amorphous Si53Mg32Al15 oxide
functional: a learned potential
mass density: 2.536 g cm⁻³
atomic density: 75.929 atoms/nm³
mean coordination number (CN) of cations: 4.275

PrClF₂ [P2₁/m]
functional: r2SCAN+rVV10
ρ: 4.99 g cm⁻³
energy relative to competing phases: 13 meV/atom

amorphous B₀.₅₈Si₀.₄₂O₁.₀₈N₀.₄₂
functional: r2SCAN+rVV10
remark: a learned potential made the glass
mass density: 2.147 g cm⁻³
E: 70.001 GPa
cation coordination number (mean): 3.392
average nearest-neighbor bond length: 1.530 Å
formation energy: -2.161 eV/atom

SbSe2 [Pa-3]
functional: r2SCAN+D3(BJ)
ρ: 5.926 g cm⁻³
mean NN distance: 2.794 Å
lattice constant a: 6.793 Å
shortest interatomic distance involving Sb: 2.794 Å

SrSn3F12 [C2]
functional: r2SCAN meta-GGA
ρ: 4.33 g cm⁻³
energy relative to competing phases: 21 meV/atom
cohesive energy of the solid: 4.33 eV/atom

amorphous Al₀.₅₄Hf₀.₄₆O₁.₃₂₃N₀.₂₇₁
functional: r2SCAN+rVV10
remark: a learned potential made the glass
mass density: 6.60 g cm⁻³

amorphous Ag25Ge9Te66
functional: r2SCAN+rVV10
remark: a learned potential made the glass
mass density: 6.54 g cm⁻³

Ni₃La₄Sb₈ [I4̄2m]
functional: r2SCAN+rVV10
ρ: 7.35 g cm⁻³

NbRuCa₂O₆ [P2₁/m]
functional: r2SCAN meta-GGA
ρ: 5.22 g cm⁻³

TiLiO₂ [Pmc2₁]
functional: r2SCAN meta-GGA
ρ: 3.97 g cm⁻³
energy relative to competing phases: 32 meV/atom
cohesive energy of the solid: 5.83 eV/atom
DOS at E_F: 0.09 per eV per atom
experiment: TiLiO2 (Fm-3m): density 3.8 g/cm³ (powder, cubic, disordered Li and Ti)

La3OsO7 [Cmcm]
functional: r2SCAN meta-GGA
ρ: 7.43 g cm⁻³
energy relative to competing phases: -12 meV/atom
cohesive energy of the solid: 6.61 eV/atom

Co₂Li₅S₄Br [Imm2]
functional: DFT (PBEsol)
ρ: 3.088 g cm⁻³
mean NN distance: 2.374 Å
lattice constant a: 8.150 Å
unit cell dimension b: 8.153 Å
lattice parameter c: 5.837 Å
mean distance between the Li site and its first-shell neighbors: 2.846 Å

NbTaHfSi₆ [P2]
functional: r2SCAN meta-GGA
ρ: 7.671 g cm⁻³
mean NN distance: 2.590 Å
lattice constant a: 4.825 Å
unit cell dimension b: 6.644 Å
lattice parameter c: 4.825 Å
∠(a, c) of the conventional cell: 119.7 °

Mn2Pd3 [I4/mmm]
functional: r2SCAN meta-GGA
ρ: 9.65 g cm⁻³
energy relative to competing phases: 18 meV/atom
cohesive energy of the solid: 4.23 eV/atom
DOS at E_F: 0.28 per eV per atom

amorphous Si₀.₇₉Al₀.₂₁O₀.₅₈₃N₀.₈₇₅
functional: r2SCAN+rVV10
remark: a learned potential made the glass
mass density: 2.92 g cm⁻³

amorphous Ge₄₄Sb₁₄Te₃₁Se₁₁
functional: r2SCAN+rVV10
remark: a learned potential made the glass
mass density: 5.467 g cm⁻³
E: 31.8 GPa
mean coordination number: 3.09
average nearest-neighbor bond length: 2.655 Å
formation energy: 0.0447 eV/atom

Mg₁₃GeO₁₂ [P6₃/mmc]
functional: r2SCAN meta-GGA
ρ: 3.74 g cm⁻³
energy relative to competing phases: 40 meV/atom
cohesive energy of the solid: 5.04 eV/atom
DOS at E_F: 0.02 per eV per atom

HfPb₅O₈ [P2/m]
functional: r2SCAN+rVV10
ρ: 8.91 g cm⁻³
energy relative to competing phases: 17 meV/atom
cohesive energy of the solid: 4.99 eV/atom

amorphous Co₇₂Hf₁₅Al₇Cr₆
functional: r2SCAN meta-GGA
remark: a learned potential made the glass
mass density: 9.70 g cm⁻³

PbPd₅RhMg₅ [P4/mmm]
functional: r2SCAN meta-GGA
ρ: 8.20 g cm⁻³
energy relative to competing phases: 32 meV/atom
cohesive energy of the solid: 3.70 eV/atom
DOS at E_F: 0.28 per eV per atom

Ta₃K₂Cl₉ [C2/m]
functional: r2SCAN+rVV10
ρ: 4.51 g cm⁻³

CaI2·2H2O [C2/m]
functional: r2SCAN+rVV10
ρ: 3.10 g cm⁻³
energy relative to competing phases: 3 meV/atom
cohesive energy of the solid: 3.59 eV/atom

amorphous Sb₅Se₈₇Te₈
functional: r2SCAN+rVV10
remark: a learned potential made the glass
mass density: 4.50 g cm⁻³

amorphous Co₇₅B₂₅
functional: r2SCAN meta-GGA
remark: a learned potential made the glass
mass density: 8.22 g cm⁻³

CrAl₃O₆ [R3̄]
functional: r2SCAN+U
ρ: 4.32 g cm⁻³
energy relative to competing phases: 9 meV/atom

La3AlGe3 [Imm2]
functional: r2SCAN+rVV10
ρ: 6.17 g cm⁻³
energy relative to competing phases: 36 meV/atom
cohesive energy of the solid: 4.95 eV/atom
DOS at E_F: 0.45 per eV per atom

HfFeGe [P-62m]
functional: r2SCAN meta-GGA
ρ: 10.91 g cm⁻³
energy relative to competing phases: 21 meV/atom
cohesive energy of the solid: 5.51 eV/atom

HfZr2TiReOs3 [P4mm]
functional: DFT (PBEsol)
ρ: 14.73 g cm⁻³
energy relative to competing phases: 49 meV/atom
DOS at E_F: 0.51 per eV per atom

InAuMg₂Ba [I4mm]
functional: r2SCAN meta-GGA
remark: elastically unstable
ρ: 5.99 g cm⁻³

InTlF₄ [Pbcm]
functional: r2SCAN meta-GGA
ρ: 6.40 g cm⁻³
energy relative to competing phases: 8 meV/atom
cohesive energy of the solid: 3.88 eV/atom

Sc₃Sb₂S [P3̄m1]
functional: r2SCAN+rVV10
ρ: 5.07 g cm⁻³
energy relative to competing phases: 55 meV/atom
cohesive energy of the solid: 4.97 eV/atom
DOS at E_F: 0.31 per eV per atom

Cs2NaP3O9 [P213]
functional: r2SCAN meta-GGA
ρ: 3.30 g cm⁻³
energy relative to competing phases: 19 meV/atom
cohesive energy of the solid: 4.96 eV/atom